First-principles data

Q: What does r2SCAN+SOC give for Nb1 P1 Si1 [No. 129]?
A: The unit cell volume is 91.15 Å³, the number of atoms in the cell is 6 and the volume per atom is 15.19 Å³.

Task: estimate the r2SCAN meta-GGA result for B2 Hf3 Ni2 Os3 [No. 51].
Answer: unit cell volume (20 atoms) 267.2 Å³

Task: estimate the r2SCAN meta-GGA result for In4 Ni2 Tm3 [No. 189].
Answer: unit cell volume 191.3 Å³ and number of formula units Z 1

Task: estimate the r2SCAN meta-GGA result for Al4 As11 Ga7 [No. 44].
Answer: unit cell volume (Z = 2) 1004 Å³

Task: estimate the r2SCAN meta-GGA result for manganese aluminum [No. 12].
Answer: unit cell volume 447.0 Å³, number of formula units Z 16 and volume per atom 13.97 Å³

Q: What does HSE06 hybrid DFT give for Cl1 F5 K3 Rh1 [No. 8]?
A: The unit cell volume is 450.2 Å³ and the number of formula units Z is 2.

Q: What does r2SCAN meta-GGA give for Bi1 O1 S2 Y1 [No. 46]?
A: The unit cell volume (Z = 4) is 414.3 Å³.

Q: What does r2SCAN meta-GGA give for Ca2 Fe2 K1 La2 O12 Sb1 Ti1 [No. 4]?
A: The unit cell volume is 542.6 Å³, the number of atoms in the cell is 42 and the volume per atom is 12.92 Å³.

Task: estimate the GGA-PBEsol result for As2 In3 Sb1 [No. 156].
Answer: unit cell volume 182.1 Å³ and number of atoms in the cell 6

Task: estimate the DFT-LDA result for SbSeCl [P63mc].
Answer: unit cell volume 157.0 Å³ and number of atoms in the cell 6

Q: What does GGA-PBE give for Ni3Y2S2 [R-3m]?
A: The unit cell volume (hexagonal axes, Z = 3) is 360.0 Å³ and the volume per atom is 17.14 Å³.

Task: estimate the HSE12 result for Hg1 In2 Se2 Te2 [No. 3].
Answer: unit cell volume 229.2 Å³, number of formula units Z 1 and volume per atom 32.74 Å³

Q: What does GGA-PBEsol give for La3Pt2AuIn3 [P-62m]?
A: The unit cell volume is 212.3 Å³ and the number of formula units Z is 1.

Task: estimate the r2SCAN meta-GGA result for Ba3 Cr2 S6 [No. 167].
Answer: unit cell volume (hexagonal axes, 66 atoms) 1573 Å³

Task: estimate the GGA-PBEsol result for Ag2 Al1 As1 Ir2 [No. 99].
Answer: unit cell volume 99.45 Å³ and number of formula units Z 1

Task: estimate the PET-OMAD-S (machine-learned potential) result for C1 Mg2 Sc6 [No. 225].
Answer: unit cell volume (Z = 4) 764.1 Å³

Q: What does HSE06 hybrid DFT give for lithium gallate [No. 8]?
A: The unit cell volume is 940.7 Å³ and the number of atoms in the cell is 88.

Q: What does r2SCAN meta-GGA give for BaNbO3 [P63/mmc]?
A: The unit cell volume is 425.4 Å³ and the number of atoms in the cell is 30.

Task: estimate the optB88-vdW result for Pb1 Pt1 S4 [No. 164].
Answer: unit cell volume (6 atoms) 129.7 Å³

Q: What does r2SCAN meta-GGA give for ordered Mo0.5W0.5Ge2 [No. 22]?
A: The unit cell volume (24 atoms) is 363.1 Å³.

Task: estimate the HSE06 hybrid DFT result for aluminium fluoride [No. 15].
Answer: unit cell volume 178.1 Å³, number of atoms in the cell 16 and volume per atom 11.13 Å³

Q: What does r2SCAN meta-GGA give for Nb3 O8 V1 [No. 6]?
A: The unit cell volume (12 atoms) is 149.6 Å³.

Task: estimate the r2SCAN meta-GGA result for Al2 N2 Nb1 Ti3 [No. 156].
Answer: unit cell volume (Z = 1) 106.7 Å³

Q: What does r2SCAN+U give for Br6 Ca1 K1 Np1 [No. 163]?
A: The unit cell volume is 687.8 Å³ and the number of atoms in the cell is 18.